ZrIrSi [Pnma] was studied in PBEsol+DMFT at 600 K with a fixed double counting, paramagnetic, where its paramagnet's gap by DMFT equals 0.0 eV, its mass enhancement by DMFT equals 1.03, its electronic heat capacity coefficient γ by DMFT, per formula unit equals 4.5 mJ/(mol K²), its instantaneous local moment by DMFT equals 1.286 μB and its lasting local moment by DMFT equals 0.05 μB. Experiment gives ZrIrSi (Pnma) a band gap of 0 eV (C37 (Co2Si type), a metal, no gap).
Within PBEsol, MnFeGa2 [Fm-3m] is found to have an elastic constant C12 of 162.3 GPa, an elastic constant C44 of 96.19 GPa, a largest spin moment on one atom of 2.268 μB and a Poisson's ratio (Hill average) of 0.386.
Mg2Pt3Ga [R-3m] was studied in r2SCAN, where its width of hyperbolic range equals 0.00 eV and its mean interband ε2 from 800 to 2500 nm equals 33.
Within r2SCAN, NbFeP [Pnma] is found to have a resistivity at 300 K of 48.0 μΩ cm.